DFT results

According to r2SCAN+rVV10, AcK2LaTe4 in P2/m, #10 has an average QTAIM charge of K of 0.80 e, an average QTAIM charge of La of 1.77 e, an average QTAIM charge of Ac of 1.91 e and an average QTAIM charge of Te of -1.32 e.
According to HSE06 hybrid DFT, PtRe2Se2Te4 in P-6m2, #187 has a net magnetization of 0.25 μB per atom.
According to r2SCAN with HSE06 band edges, a vacancy on the oxygen sublattice (VO) in CaIrO3-type magnesium metagermanate (crystallographic site 8f, atomic coordinates (0, 0.37, 0.56)) (remark: further charges may be stable) has an E_ZPL (hole capture, initial charge 0) of 2.87 eV, a lattice relaxation energy for hole capture by the 0 charge state of 1.37 eV, a mean energy of the phonons coupled to hole capture by a centre of charge 0 of 57 meV, a S (Huang–Rhys, lower bound) for h⁺ capture at q = 0 of 24.2, a classical barrier for nonradiative hole capture in charge state 0 of 0.41 eV and a peak photon energy emitted if hole capture by the 0 charge state is radiative of 1.50 eV.
According to PBEsol+DMFT at 600 K with U = 8.1 eV, BaCoO2 in P3121 (u: 8.1, double counting: following, bands: pbesol, kelvin: 600) has a DMFT magnetic-ion character of the band-edge states (lesser of the two edge values, 0 if there is no gap or a broad band defines it) of 0.00 %.
According to r2SCAN meta-GGA, Sr11CaSi4Se10 in P21/m has a bulk modulus K of 42 GPa.
According to r2SCAN+rVV10, CaCl8Li2Zr in P-1, #2 has a Li-site V_zz of 0.08 ×10²¹ V/m², an EFG asymmetry parameter η at the Li site of 0.28, a magnitude of C_Q(Li) of 0.077 MHz, a highest Li NQR frequency of 0.039 MHz, a Ca-site V_zz of -2.90 ×10²¹ V/m² and an EFG asymmetry parameter η at the Ca site of 0.84.
According to r2SCAN meta-GGA, Ba2O6RhSc in Fm-3m, #225 has a wavelength of the reflectance dip of 530 nm and a minimum reflectance of the dip of 7 %.
According to rVV10, sinoite (disilicon dinitride oxide) has a calculated minimum direct band gap of 4.69 eV.
According to r2SCAN+rVV10, Bi2Cs3LaS6 in C2/m, #12 has a La-site V_zz of 7.07 ×10²¹ V/m², an EFG asymmetry parameter η at the La site of 0.02, a magnitude of C_Q(La) of 35.2 MHz, a highest La NQR frequency of 7.55 MHz, a Bi-site V_zz of -1.00 ×10²¹ V/m² and an EFG asymmetry parameter η at the Bi site of 0.10.
At the r2SCAN meta-GGA level, Ca3InMg2 in P4/mmm, #123 shows a Mg-site V_zz of 0.29 ×10²¹ V/m², an EFG asymmetry parameter η at the Mg site of 0.00, a magnitude of C_Q(Mg) of 1.38 MHz, a highest Mg NQR frequency of 0.413 MHz, an In-site V_zz of -5.45 ×10²¹ V/m² and an EFG asymmetry parameter η at the In site of 0.00.
According to HSEsol, C8H6N2O2S4 in P-1, #2 (under 1.5 GPa) has a calculated band gap E_g of 1.69 eV.
According to r2SCAN meta-GGA, HfSi2Ti in Pmc2_1, #26 has a Hf-site V_zz of -3.68 ×10²¹ V/m², an EFG asymmetry parameter η at the Hf site of 0.96, a magnitude of C_Q(Hf) of 300 MHz, a highest Hf NQR frequency of 57.9 MHz, a Ti-site V_zz of -0.77 ×10²¹ V/m² and an EFG asymmetry parameter η at the Ti site of 0.15.
According to r2SCAN meta-GGA, Ba3CaPt2O9 in P-3m1 has a d ln μ/d ln V of the magnetic moment μ of 0.06 and a bulk modulus of 133 GPa.
According to r2SCAN meta-GGA, B4CoW3 in Pmm2, #25 has a worst-axis ρ_0λ of 23.5 ×10⁻¹⁶ Ω m².
At the HSE06 hybrid DFT level, YPaO4 in R-3m shows a calculated band gap E_g of 4.95 eV.
At the PET-MAD-S 1.6 (machine-learned potential) level, Al4P3Sb in R3m, #160 (+2.4% axial strain in the [0001] direction) shows a cell volume per atom of 22.8 Å³/atom.
At the HSE06 hybrid DFT level, Fe2RhO6 in P42/mnm shows a calculated band gap in one spin channel of 2.20 eV.
According to PET-OMat-S (machine-learned potential), Mg3Se2Te3Zn2 in R3m, #160 has a minimum optical phonon frequency ω_min at the Γ point (imaginary modes negative) of 27.77 cm^-1.
At the B3PW91 level, CeRbS2 in R-3m, #166 shows a net magnetization of 0.25 μB per atom.
At the r2SCAN meta-GGA level, Pr(SO4)Cl in P21/c shows a u_rms(Cl) along a at 298 K of 0.098 Å, an rms vibrational amplitude of Cl in the b direction at 298 K of 0.102 Å, an rms displacement of Cl along c at 298 K of 0.100 Å, a u_rms(O) along a at 298 K of 0.103 Å, an rms vibrational amplitude of O in the b direction at 298 K of 0.109 Å and an rms displacement of O along c at 298 K of 0.123 Å.
According to r2SCAN meta-GGA, CFe2LaSi in Cmcm, #63 has a nearest-neighbour bond length d(Fe–C) of 1.87 Å, a nearest-neighbour bond length d(Fe–Si) of 2.45 Å and a nearest-neighbour bond length d(La–C) of 2.69 Å.
According to r2SCAN meta-GGA, stannite copper cadmium tin selenide in I-42m, #121 has an a-axis thermal pressure coefficient at 300 K of 1.7 MPa/K, a b-axis thermal pressure coefficient at 300 K of 1.7 MPa/K and a thermal pressure slope ∂P_th/∂T along c at 300 K of 1.6 MPa/K.
According to r2SCAN meta-GGA, O6PbRa2Ti in P6_3/mmc, #194 has a bulk modulus K of 125 GPa.
At the HSE06 hybrid DFT level, AsBi3Te6 in R3m, #160 shows a calculated minimum direct band gap of 0.85 eV, a calculated band gap including spin-orbit coupling of 0.14 eV, a crystal density of 7.10 g/cc and an energy relative to the most stable decomposition products of 30 meV/atom.